{"compound": "monoclinic Cr2Te4Ti", "space_group": "C2/m", "method": "vdW-DF2", "magnetic moment [μB per atom]": 1.11}
{"compound": "Rb2NaAmI6", "space_group": "R-3m", "method": "r²SCAN+rVV10", "electron effective mass mn* (density of states) [m₀]": 1.6, "effective density of states at the conduction band edge at 300 K [cm^-3]": 5.2e+19, "energy separation to the next conduction band of the same spin [eV]": 3.21, "absolute energy difference between the majority- and minority-spin conduction band edges [eV]": 2.83, "effective mass of holes [m₀]": 2.2, "DOS effective mass m*_DOS (holes) [m₀]": 4.1}
{"compound": "cubic O6RaSnSrZr", "space_group": "F-43m", "method": "DFT (r2SCAN)", "radium electric field gradient (Vzz) [×10²¹ V/m²]": 0.00, "strontium electric field gradient (Vzz) [×10²¹ V/m²]": 0.00, "zirconium electric field gradient (Vzz) [×10²¹ V/m²]": 0.00, "tin electric field gradient (Vzz) [×10²¹ V/m²]": 0.00, "oxygen electric field gradient (Vzz) [×10²¹ V/m²]": 4.66, "asymmetry parameter of the electric field gradient at O": 0.51}
{"compound": "Sc5Ge3(10-11) on a TiGe2(111) substrate", "method": "r²SCAN+rVV10", "interface separation energy [J m⁻²]": 2.51, "shortest distance across the interface [Å]": 2.46, "work function of Sc5Ge3 minus that of TiGe2 [eV]": -1.13}
{"compound": "YPt2Si", "space_group": "Cmcm", "method": "DFT (r2SCAN)", "average volume per atom [Å3/atom]": 17.3}
{"compound": "tetragonal Cd4SSeTe2", "space_group": "I-42m", "system": "interstitial lithium atom (Li_i)", "method": "the study of a defect (r²SCAN+rVV10, against HSE06's band edges)", "formation energy of the defect with the Fermi level at mid-gap, under growth conditions that favour it [eV]": 0.03, "interstitial formation energy at mid-gap (elemental reference) [eV]": -1.45}
{"compound": "C16H10ClNO2", "space_group": "P-1", "method": "r²SCAN+rVV10", "energy above the ground-state hull [meV per atom]": 273, "cohesive energy (E_coh) [eV/atom]": 5.39, "crystal density [g/cm³]": 1.53}
{"compound": "monoclinic Li2Np2S6V", "space_group": "C2/m", "method": "DFT (r2SCAN)", "energy above the ground-state hull [meV per atom]": 55, "cohesive energy (E_coh) [eV/atom]": 4.79, "crystal density [g/cm³]": 5.18, "E_form (SOC) [eV/atom]": -1.670}
{"compound": "amorphous C89Si11 (ρ = 3.146 g/cm³)", "method": "r²SCAN+rVV10", "remark": "a learned potential made the glass", "minimum thermal conductivity at 300 K (Cahill-Pohl model) [W m⁻¹ K⁻¹]": 1.9, "high-temperature k_min from the Cahill model [W m⁻¹ K⁻¹]": 4.6, "longitudinal sound velocity [km s⁻¹]": 13.9, "transverse sound velocity [km s⁻¹]": 8.65}
{"compound": "orthorhombic CoCuGeS4", "space_group": "Imma", "system": "temperature: 600 K", "method": "DFT (r2SCAN)", "intragranular κ_lat along the a axis (grain size 100 nm) [W m⁻¹ K⁻¹]": 3.5, "b-axis κph within one 100 nm crystallite [W m⁻¹ K⁻¹]": 3.2, "intragranular κ_lat along the c axis (grain size 100 nm) [W m⁻¹ K⁻¹]": 3.3}
{"compound": "In2VO5", "space_group": "Cmcm", "method": "r²SCAN+U", "average volume of indium atoms by Bader partitioning [Å^3]": 12.8, "average volume of vanadium atoms by Bader partitioning [Å^3]": 7.2, "average volume of oxygen atoms by Bader partitioning [Å^3]": 14.5}
{"compound": "orthorhombic NiRuY2Zn", "space_group": "Imm2", "method": "DFT (r2SCAN)", "average interband contribution to Im(ε) in the 800–2500 nm range": 39}